DFT results

According to r2SCAN, tetragonal LaTiIr (P4/nmm, tetragonal) has a density of states at the Fermi energy of 1.26 per eV per atom.
According to PBEsol, rhombohedral VMn3Se6 (R-3, rhombohedral) (+0.8% biaxial strain in the (0001) plane) has an atomic volume of 18.0 A^3/atom.
According to r2SCAN+rVV10 and r2SCAN, tetragonal AgInSnSe4 (I-4, tetragonal) has a peak center of the strongest Raman line of 167 cm-1, a percent area of the most intense Raman band of 37, a Raman scattering efficiency S of the strongest mode of 11000 ×10⁻⁹ per cm per sr, a Raman scattering efficiency dS/dΩ summed over all modes of 29000 ×10⁻⁹ per cm per sr and a ⟨ε_∞⟩ of 7.87.
At the r2SCAN level, Mg6Ni5 (Immm) shows an atomic volume of 14.9 A^3/atom.
According to r2SCAN, tetragonal Mg8In (I4/mmm, tetragonal) has an incompressibility of 42 GPa.
According to r2SCAN+rVV10, amorphous La0.58Ba0.42Ox (remark: a learned potential made the glass) has a minimum thermal conductivity at 300 K (Cahill-Pohl model) of 0.53 W/m·K, a Cahill–Pohl κ_min(T → ∞) of 0.55 W/m·K, a longitudinal speed of sound of 3.70 km/s and a shear-wave velocity V_S of 1.81 km/s.
At the r2SCAN level, AgRh5Se8 (F-43m) shows an atomic volume of 20.4 A^3/atom.
At the r2SCAN with HSE06 band edges level, Sr vacancy in Sr2TiO3F2 (P4/nmm) (site 2c at 0.25 0.25 0.4) (remark: further charges may be stable) shows a (-/2-) charge transition level above the VBM of 1.06 eV and a (-/2-) charge transition level below the CBM of 2.90 eV.
At the r2SCAN level, monoclinic K2Na3OsO6 (C2/m, monoclinic) shows a mean Bader charge on potassium atoms of 0.82 e, a mean Bader charge on sodium atoms of 0.88 e, a mean Bader charge on osmium atoms of 2.73 e and a mean Bader charge on oxygen atoms of -1.17 e.
According to r2SCAN, the (10-10) surface of YRhIn (P-62m) (ending in Y over Rh) has a mean in-plane tensile surface stress of 0.9 N/m.
At the r2SCAN level, tetragonal Sc4Mg (I4/m, tetragonal) shows a spectral width of the indefinite-permittivity range of 0.00 eV and a mean imaginary dielectric constant ε₂ due to interband transitions at wavelengths of 800 to 2500 nm of 35.
According to MACE-MPA-0 (machine-learned potential), a neutral Pb antisite on the Sn site (Pb_Sn) (site 1 of 2) in monoclinic lead metastannate (PbSnO3) (C2/c, monoclinic) (40-atom cell, from the pure elements) has an E_form of 2.46 eV.
At the r2SCAN level, the (101) surface of orthorhombic thorium monosilicide (ThSi) (Pnma, orthorhombic) (Th-terminated, with Th and Si beneath) shows a mean in-plane tensile surface stress of 2.0 N/m.
At the r2SCAN with HSE06 band edges level, a N atom occupying an O lattice site (N_O) in monoclinic LiCuCO3 (P21/c, monoclinic) (site 4e at 0.14 -0.0 0.32, in the growth that favours it most) (remark: further charges may be stable) shows a charge-state 0 formation energy (E_F at the VB maximum) of 2.11 eV and a charge-state -1 formation energy (E_F at the VB maximum) of 3.56 eV.
According to r2SCAN, tetragonal BaLa2ZnO5 (I4/mcm, tetragonal) has a formation energy from the elements of -3.08 eV atom⁻¹.
At the r2SCAN level, orthorhombic ScRhCuAu (Pmmm, orthorhombic) shows an elastic constant C11 of 232 GPa, an elastic constant C12 of 128 GPa, an elastic constant C13 of 123 GPa, an elastic constant C22 of 232 GPa, an elastic constant C23 of 123 GPa and an elastic constant C33 of 234 GPa.
At the HSE06 level, tetragonal cadmium diarsenide (CdAs2) (I4122, tetragonal) (-4.5% biaxial strain in the (110) plane) shows a lowest optical-branch frequency at the BZ center (negative for an imaginary mode) of 48.72 cm-1.
At the r2SCAN level, orthorhombic FrSbTeO6 (Imma, orthorhombic) shows a calculated band gap E_g of 1.49 eV.
At the WC level, a neutral Te vacancy (next to 3 Hf) in a sheet of Hf2PtSe4Te2 (27-atom cell) (remark: doubtful) shows an E_vac − E_CBM of 4.81 eV.
According to r2SCAN, trigonal TiMo3Ga2C2 (P3m1, trigonal) has a number of electrons in occupied 3d states per Ti atom of 2.9, a barycentre of the filled part of the Ti 3d band referenced to the Fermi energy of -2.77 eV, a number of electrons in occupied 4d states per Mo atom of 5.2, a barycentre of the filled part of the Mo 4d band referenced to the Fermi energy of -3.48 eV, a number of electrons in occupied 4s states per Ga atom of 1.1 and a barycentre of the filled part of the Ga 4s band referenced to the Fermi energy of -6.75 eV.
According to HSE06, NiGeO3 (R3c) (remark: not the ground state) has a net magnetic moment μ of 0.40 μB per atom.
At the HSE06 with spin–orbit coupling level, conduction-band electrons in trigonal PbAs2O6 (P-31m, trigonal) shows a thermopower at 300 K for a doping level of 1e+18 cm⁻³ of -366 μV/K, a thermopower at 300 K for a doping level of 1e+19 cm⁻³ of -179 μV/K and a thermopower at 300 K for a doping level of 1e+20 cm⁻³ of -53 μV/K.
According to HSE06, monoclinic C4H8Br2CuN2O4 (C2/c, monoclinic) has a calculated direct band gap of 3.02 eV.
At the r2SCAN level, triclinic Ti3Pd6Sn (P-1, triclinic) shows an electronic density of states N(E_F) with SO coupling of 0.57 per eV per atom.